Calculated properties

[PBE+U] VFeP2O8 (P2_1/m): volume of the conventional unit cell (Z = 2) = 290.6 Å³, volume per atom = 12.11 Å³
[HSE06 hybrid DFT] Na3Sr3GaSb4 (P6_3mc): volume of the conventional unit cell (Z = 2) = 720.7 Å³
[PET-MAD-S 1.6 (machine-learned potential)] Rb2NaRhBr6 (P-3m1): volume of the conventional unit cell (Z = 1) = 327.5 Å³
[DFT-LDA] wulfenite (lead molybdate) (I4_1/a): volume of the conventional unit cell (Z = 4) = 335.1 Å³